Computed values

Within r2SCAN+rVV10, orthorhombic TiCrB3 (Cmcm, No. 63) (partner: Cu(001)) is found to have a Wad on Cu(001) (r²SCAN+rVV10) of 3.32 J m-2.